Crystal  Symmetry  Functional  ∂E_g/∂p [meV/GPa]  Calculated band-gap deformation potential dE_g/d ln V [eV]  Calculated derivative of the smallest direct gap with respect to ln V [eV]  Bulk modulus [GPa]  experimental value
Sr(N3)2  Fddd  r2SCAN  8.9  -0.35  -1.39  39.0  bulk modulus 26 GPa